Calculated properties

r2SCAN meta-GGA gives Au2 In2 Sb1 (P-3m1) a cell volume V (5 atoms) of 120.7 Å³.
DFT (PBEsol) gives Cu3 Mn1 Ni2 Pd2 (P4mm) a cell volume V of 96.79 Å³ and a number of atoms in the cell of 8.
r2SCAN meta-GGA predicts that In2 Sn5 V3 (P-1) has a cell volume V (80 atoms) of 1751 Å³ and a volume per atom of 21.89 Å³.
DFT (PBE) gives Sc2RuFeO6 (R3) a cell volume V (hexagonal axes, 30 atoms) of 335.6 Å³ and a volume per atom of 11.19 Å³.
r2SCAN+SOC predicts that La1 Pd2 Sc1 (P4/mmm) has a cell volume V of 83.72 Å³, a number of atoms in the cell of 4 and a volume per atom of 20.93 Å³.
r2SCAN meta-GGA predicts that Ag3 As4 La3 (I-43d) has a cell volume V of 947.2 Å³ and a number of atoms in the cell of 40.
rVV10+U predicts that lead zirconate titanate 50/50 (Pb2ZrTiO6) (Pmm2) has a cell volume V (10 atoms) of 142.0 Å³ and a volume per atom of 14.20 Å³.
r2SCAN meta-GGA gives Ti5MoMn6 (Immm) a cell volume V (Z = 2) of 311.4 Å³.
DFT (PBE) gives ZnO (F-43m) a cell volume V (8 atoms) of 98.43 Å³ and a volume per atom of 12.30 Å³.
PET-OMAD-S (machine-learned potential) predicts that Li1 Mg1 (P-6m2) has a cell volume V (Z = 1) of 41.76 Å³.
r2SCAN+rVV10 predicts that Na3ErI6 (C2) has a cell volume V (20 atoms) of 741.8 Å³.
r2SCAN+D3(BJ) predicts that iodine(V) fluoride (IF5) (Cmc21) has a cell volume V of 373.7 Å³, a number of formula units Z of 4 and a volume per atom of 15.57 Å³.
DFT (PBEsol) predicts that Mn3 Pt1 (Pm-3m) has a cell volume V (Z = 1) of 46.40 Å³.
PET-OMat-S (machine-learned potential) gives Hf2TiCN2 (I4/mmm) a cell volume V of 136.0 Å³ and a number of formula units Z of 2.
HSE06 hybrid DFT gives Ag1 Ba1 Ge1 Pd1 Sn1 (Imm2) a cell volume V of 239.8 Å³, a number of formula units Z of 2 and a volume per atom of 23.98 Å³.
TM predicts that BaAlGa2Si (I4mm) has a cell volume V of 214.3 Å³ and a number of formula units Z of 2.